Formula & Space group & Case & Functional & Sommerfeld coefficient [mJ/(mol K²)] \\
\hline
Ba2CuO3 & Immm & - & PBEsol+DMFT & 1.992 \\
tetragonal HfNi₂B₂ & I4/mmm & - & PBEsol+DMFT & 6.250 \\
orthorhombic WCo & Pmma & - & PBEsol+DMFT & 4.626 \\
hexagonal Zr₂NiSbP & P6₃/mmc & - & PBEsol+DMFT & 7.325 \\
IrPt₂ & - & film, in (101̄0) orientation,, slab thickness ca. 12 Å, Miller indices {211} in the underlying cubic lattice, Pd substitution at the outermost Pt positions & PBEsol+DMFT & 10.677 \\
TiCu8 & I4/mmm & - & PBEsol+DMFT & 19.647 \\
tetragonal CoAuSn₄ & P4/mmm & - & PBEsol+DMFT & 7.680 \\
tetragonal HfTa₂V₃C₆ & P4/mmm & - & PBEsol+DMFT & 17.81 \\
Ni4InSn2Sb & I4/mmm & - & PBEsol+DMFT & 14.520 \\
orthorhombic Ag₇PdAl & Imm2 & - & PBEsol+DMFT & 7.209 \\
orthorhombic Zr₃Rh₂PdAlIn₂ & Amm2 & - & PBEsol+DMFT & 12.348 \\
tetragonal PtPdSb₄ & P4/mmm & - & PBEsol+DMFT & 4.686 \\